Simulation summary

r²SCAN run on CaRhAl4 (Pmma) finished: ε′(633 nm) = 8.8, imaginary part of the dielectric constant at a wavelength of 633 nm = 33
DD-RSH-CAM with spin-orbit coupling run on monoclinic Ga2Sb2C4N2H16S7 (#15) finished: theoretical Eg = 4.39 eV
GGA-PBEsol run on tetragonal U4Sb4BiAs3 (#121) finished: mean density of states in a window of roughly ±0.4 eV centred on EF = 2.068 states/eV per atom, spin polarization near EF = 72.64 %, highest spin magnetic moment among all atomic sites = 1.553 μB, E_mix (ref. USbBi and USbAs, both P4/nmm) = 15.11 meV per atom
HSE run on triclinic CeHf3O8 (#2) finished: high-frequency dielectric constant = 4.58, optical refractive index = 2.14, optical anisotropy Δn = 0.060, below-gap reflectance = 0.132, electronic polarizability = 19.0 Å³ per formula unit
r2SCAN+rVV10 run on monoclinic Mg3Te2Se (#9) finished: B0 = 42 GPa
r²SCAN run on MnIn2Zr2S6 (C2/m) finished: B/G ratio = 1.69, longitudinal sound velocity = 4.07 km/s, shear sound velocity = 2.34 km/s, average elastic wave velocity vm = 2.60 km/s, Debye temperature = 268 K, minimal lattice thermal conductivity (k_min) = 0.58 W/m-K
r2SCAN+U run on monoclinic MnSc2CrO6 (#14) finished: shear modulus of elasticity = 91.9 GPa, elastic modulus (E) = 236 GPa, Poisson's ratio = 0.28, ρ_calc = 4.72 g/cm³, bulk modulus B = 167 GPa, universal anisotropy index (5G_V/GR + KV/KR − 6) = 0.68
r²SCAN run on orthorhombic YCuS2 (#19) finished: a-axis electron effective mass = 0.40 m₀, electron effective mass along the b axis = 0.86 m₀, electron mass parallel to the c-axis = 0.90 m₀
HSE06+SOC run on tetragonal LaZn2PN4 (#121), p-type carriers finished: maximum power factor divided by relaxation time at 300 K = 30 ×10¹⁰ W/(m K² s), maximum power factor divided by relaxation time at 600 K = 68 ×10¹⁰ W/(m K² s), maximum power factor divided by relaxation time at 900 K = 88 ×10¹⁰ W/(m K² s)
r2SCAN+rVV10 run on tetragonal Al2AsSe4 (#126) finished: theoretical smallest valence-to-conduction band separation at the same k-point = 2.06 eV
r2SCAN+rVV10 run on monoclinic SrGeSe2 (#15) finished: energy above the ground-state hull = 87 meV per atom, E_coh = 4.10 eV atom⁻¹, ρ_calc = 4.68 g/cm³
r²SCAN run on tetragonal LaNiGa3 (#119) finished: closest Ga–Ga contact distance = 2.49 Å, Ni–Ga nearest-neighbor distance = 2.49 Å, La–Ga nearest-neighbor distance = 3.25 Å
r2SCAN+rVV10 run on hexagonal BN(0001)/tetragonal TeO2(101) junction finished: ideal work of separation = 0.31 J m-2, shortest nearest-neighbor distance across the interface = 3.09 Å, interface dipole (ID) = -0.21 eV
r²SCAN run on monoclinic Pd6CuZn3 (#11) finished: theoretical Eg = 0.00 eV
r2SCAN+rVV10 run on TiCoAl4 (Amm2) finished: mean density of states in a window of roughly ±0.4 eV centred on EF = 0.531 states/eV per atom
rVV10 run on trigonal Sn3Ge2S2Se8 (#164), sulfur-site chlorine (Cl_S), 1 of 6 replaced finished: substitution energy E_sub = -0.59 eV